DFT results

* BiSbSe$_{3}$ in Pm, no. 6: HSE (remark: doubtful: it includes the strain energy of another functional's geometry) relative energy E$_{rel}$ (reference: P21/m ordering) -3.303 meV/atom